Computed values

We ran r2SCAN+rVV10 on Rb2Mn2USe6 (C2/m) and found that its energy above hull is 42 meV/atom, its cohesive energy is 4.01 eV/atom, its states at Fermi level is 0.21 per eV per atom, its unenhanced Sommerfeld coefficient is 5.5 mJ/(mol K²), its density is 5.19 g/cm³ and its formation energy with spin-orbit coupling is -1.196 eV/atom.
We ran r2SCAN on Ni6Zn2C (Fm-3m) and found that its energy above hull is 0.0 meV/atom, its cohesive energy is 4.45 eV/atom, its states at Fermi level is 0.12 per eV per atom, its unenhanced Sommerfeld coefficient is 2.61 mJ/(mol K²) and its density is 8.71 g/cm³.
When Ba2GaSnP (P21/m) is calculated with r2SCAN+rVV10, the energy above hull is 10 meV/atom, the cohesive energy is 3.84 eV/atom, the states at Fermi level is 0.03 per eV per atom, the unenhanced Sommerfeld coefficient is 0.35 mJ/(mol K²), the density is 4.77 g/cm³ and the formation energy with spin-orbit coupling is -0.938 eV/atom.
We ran r2SCAN on ScTaC2 (R-3m) and found that its energy above hull is 0.0 meV/atom, its cohesive energy is 7.63 eV/atom, its states at Fermi level is 0.12 per eV per atom, its unenhanced Sommerfeld coefficient is 1.12 mJ/(mol K²), its density is 8.87 g/cm³ and its formation energy with spin-orbit coupling is -0.827 eV/atom.